Within vdW-DF3-opt2, Ba2SH2 (space group I4/mmm) is found to have a unit cell volume of 224.2 Å³ and a number of formula units Z of 2.

Within r2SCAN, Y3Ge7 (space group Cmmm) is found to have a unit cell volume (Z = 2) of 413.2 Å³ and a volume per atom of 20.66 Å³.

ordered PbS0.8Se0.2 (space group I4/m) was studied in PET-OMat-S (machine-learned potential), where its cell volume equals 553.6 Å³, its number of atoms in the cell equals 20 and its volume per atom equals 27.68 Å³.

Within GAM, Hg4ZnSeTe4 (space group R3m) is found to have a volume of the conventional unit cell (hexagonal axes) of 1096 Å³ and a number of formula units Z of 3.

Within r2SCAN+rVV10, Sc2Ru6C (space group Fm-3m) is found to have a conventional cell volume of 497.5 Å³ and a number of formula units Z of 4.

Within PBEsol, monoclinic AlNbO4 (space group C2/m) is found to have a volume of the unit cell (Z = 4) of 282.6 Å³.

Ni9PtGe2 (space group P4/mmm) was studied in r2SCAN, where its volume of the unit cell (12 atoms) equals 136.1 Å³ and its volume per atom equals 11.34 Å³.

NiTa2Se4 (space group P3m1) was studied in r2SCAN+rVV10, where its unit-cell volume (7 atoms) equals 137.7 Å³.

Within PBE, HfZrGeSiO8 (space group I-4) is found to have a unit-cell volume of 247.7 Å³ and a number of formula units Z of 2.

TiNF (space group F-43m) was studied in PBE+U, where its unit-cell volume (Z = 4) equals 122.0 Å³ and its volume per atom equals 10.16 Å³.

CoSi4 (space group I41/amd) was studied in r2SCAN, where its unit-cell volume equals 277.8 Å³ and its number of formula units Z equals 4.

Mg3PtAl3Ge2 (space group P-62m) was studied in r2SCAN+SOC, where its unit-cell volume equals 157.4 Å³ and its number of atoms in the cell equals 9.

RuCo3Si8 (space group R-3m) was studied in PET-OMat-S (machine-learned potential), where its volume of the conventional unit cell (hexagonal axes) equals 483.3 Å³ and its number of formula units Z equals 3.

LaRh (space group Cmcm) was studied in HSEsol, where its unit-cell volume equals 181.6 Å³ and its number of formula units Z equals 4.

CaGaAl2As (space group P3m1) was studied in PET-OMat-S (machine-learned potential), where its unit cell volume equals 112.0 Å³ and its number of atoms in the cell equals 5.

ZrC (space group P63mc) was studied in PBEsol, where its unit cell volume (12 atoms) equals 192.0 Å³.

Within MEAM (force field), Nb2Fe (space group I4/mcm) is found to have a unit cell volume of 190.9 Å³ and a number of atoms in the cell of 12.

Within r2SCAN, Ba2Ga2O5 (space group Pbca) is found to have a unit cell volume of 1145 Å³ and a number of formula units Z of 8.

Al2InGa3As4N2 (space group Cm) was studied in PET-MAD-S 1.6 (machine-learned potential), where its cell volume (24 atoms) equals 452.5 Å³ and its volume per atom equals 18.85 Å³.

Within PET-OMat-S (machine-learned potential), PtPb2 (space group I4/mcm) is found to have a conventional cell volume of 293.7 Å³ and a number of atoms in the cell of 12.

Within PBEsol, BaCaPt (space group Pnma) is found to have a cell volume of 351.7 Å³, a number of atoms in the cell of 12 and a volume per atom of 29.31 Å³.

In4As3N (space group P-43m) was studied in GFN1-xTB (tight binding), where its cell volume equals 196.8 Å³ and its number of formula units Z equals 1.

Au4InGaAl2S8 (space group Amm2) was studied in PET-OMat-S+D3(BJ) (machine-learned potential), where its unit cell volume equals 682.9 Å³ and its number of formula units Z equals 2.

Within LDA, cubic antiperovskite Ni3CuN is found to have a volume of the conventional unit cell of 48.66 Å³, a number of atoms in the cell of 5 and a volume per atom of 9.733 Å³.